Crystal; Space group; Theory; Remark; Result
VRhSb; F-43m, #216; PBEsol+DMFT; -; electronic heat capacity coefficient γ 27.168 mJ/(mol K²)
amorphous Zr51B20Si15P14; -; r2SCAN; a learned potential made the glass; "states at Fermi level 0.48 per eV per atom; bare Sommerfeld coefficient 1.3 ×10⁻⁴ k_B/K per atom"
HfMnGa5; P4/mmm, #123; r2SCAN; -; "energy above hull 37 meV/atom; cohesive energy 3.67 eV/atom; states at Fermi level 0.27 per eV per atom; unenhanced Sommerfeld coefficient 4.41 mJ/(mol K²); density 8.39 g/cm³; formation energy with spin-orbit coupling -0.275 eV/atom"
Ca6SeS5; C2/m; r2SCAN; -; "vibrational entropy (50 K) 19 J/(mol K); vibrational entropy (100 K) 92 J/(mol K); vibrational entropy (200 K) 242 J/(mol K); vibrational entropy (298 K) 348 J/(mol K); vibrational entropy (600 K) 550 J/(mol K); vibrational entropy (1000 K) 701 J/(mol K)"
Ag4Br3Cl2; C2/c; r2SCAN+rVV10; -; "energy above hull 22 meV/atom; cohesive energy 2.68 eV/atom; states at Fermi level 0.78 per eV per atom; unenhanced Sommerfeld coefficient 16.56 mJ/(mol K²); density 5.75 g/cm³"
Mn3InC; Pm-3m; r2SCAN; -; "energy above hull 0.0 meV/atom; cohesive energy 4.05 eV/atom; states at Fermi level 0.47 per eV per atom; unenhanced Sommerfeld coefficient 5.50 mJ/(mol K²); density 7.10 g/cm³"
BaZnIn2Sn; I4mm; r2SCAN; -; "energy above hull 7 meV/atom; cohesive energy 2.80 eV/atom; states at Fermi level 0.21 per eV per atom; unenhanced Sommerfeld coefficient 2.50 mJ/(mol K²); density 6.58 g/cm³; formation energy with spin-orbit coupling -0.486 eV/atom"
MnPd8Ge2; C2/m; r2SCAN; -; "energy above hull 47 meV/atom; cohesive energy 4.38 eV/atom; states at Fermi level 0.33 per eV per atom; unenhanced Sommerfeld coefficient 8.6 mJ/(mol K²); density 10.54 g/cm³"